[NEVPT2] orthorhombic KMgCl3, ion: Ni2+, site: Mg: Ni²⁺ ³A_2 → ³T_2 transition energy = 0.74 eV, Ni²⁺ ³A_2 → ³T_1(F) transition energy = 1.27 eV, Ni(II) ³T1(P) d–d band energy = 2.93 eV